Formula & Symmetry & Functional & Remark & Result \\
\hline
NbTiSiC & P6₃mc & SG4 & - & volume of the conventional unit cell 104.2 Å³; number of atoms in the cell 8 \\
Sn₂Cs₂O₃ & I2₁3 & r2SCAN+rVV10 & - & volume of the conventional unit cell 707.3 Å³; number of formula units Z 4; volume per atom 25.26 Å³ \\
Zn₃CuPt₉Ni₂Sc & Pmmm & r2SCAN meta-GGA & - & volume of the conventional unit cell (Z = 1) 228.5 Å³; volume per atom 14.28 Å³ \\
YMnNi2As2 & P-3m1 & r2SCAN meta-GGA & - & volume of the conventional unit cell (6 atoms) 94.08 Å³; volume per atom 15.68 Å³ \\
Pb₂Ge₃C & Cm & PET-OMAD-S (machine-learned potential) & - & volume of the conventional unit cell (12 atoms) 285.1 Å³ \\
Ti6GaSb & Pm-3 & mBEEF & - & volume of the conventional unit cell 134.3 Å³; number of atoms in the cell 8; volume per atom 16.78 Å³ \\
InAgSb & Fmmm & r2SCAN meta-GGA & doubtful: it relaxed to a cell whose proportions differ from the given one's by over 8% & volume of the conventional unit cell 579.3 Å³; number of atoms in the cell 24; volume per atom 24.14 Å³ \\
C3H6NO5PZn & P21/c & r2SCAN+rVV10 & - & volume of the conventional unit cell (68 atoms) 657.6 Å³ \\
VLuO₃ perovskite & - & HSE06 hybrid DFT & - & volume of the conventional unit cell 218.6 Å³; number of atoms in the cell 20 \\
GaNiV & I4mm & HSE03 & - & volume of the conventional unit cell (6 atoms) 74.27 Å³ \\
K4PbF6 & R-3c & r2SCAN meta-GGA & - & volume of the conventional unit cell (hexagonal axes) 1274 Å³; number of atoms in the cell 66 \\
Sc₄N₃H₃ & C2/m & r2SCAN meta-GGA & - & volume of the conventional unit cell (40 atoms) 439.2 Å³ \\
AgMg₂BaSi & Fmm2 & PET-MAD-S 1.6 (machine-learned potential) & - & volume of the conventional unit cell 503.7 Å³; number of formula units Z 4 \\
Zn₅SbO₇F & Imm2 & HSE06 hybrid DFT & - & volume of the conventional unit cell 637.3 Å³; number of atoms in the cell 56; volume per atom 11.38 Å³ \\
NaCaVO4 & Cmcm & r2SCAN meta-GGA & - & volume of the conventional unit cell 387.5 Å³; number of formula units Z 4 \\
hexagonal-diamond Ge & P63/mmc & DFT (PBE) & - & volume of the conventional unit cell 95.52 Å³; number of atoms in the cell 4 \\